Simulation summary

With HSE06+D3, we obtain for InSbSe (Pnma) (remark: relaxed again to a volume 9% smaller than its try's, with a line 72% as strong at 153 cm⁻¹) a HSE06 Raman shift of the most intense line of 185 cm^-1.